First-principles data

Crystal & Symmetry & Method & Result \\
\hline
AuLa3Mg3Pt2 & No. 189 & r2SCAN meta-GGA & L* 82; color coordinate a* -3; b* coordinate in CIELAB colour space 13; CIELAB chroma C* 14 \\
Ruddlesden-Popper Ca3Ti2O7(100) grown on tetragonal Si3Ge(110) [diamond structure (100)] & - & r2SCAN+rVV10 & shortest interfacial contact distance 1.68 angstrom; interface dipole -3.51 eV \\
Li2NaO9Ta3 & No. 164 & optB86b-vdW & hole effective mass (harmonic mean over directions) 1.714 m_0 \\
Cs2KAg2F7 & I4/mmm & r2SCAN meta-GGA & λ_dip (reflectance) 450 nm; reflectivity at the bottom of the spectral dip 0.0 % \\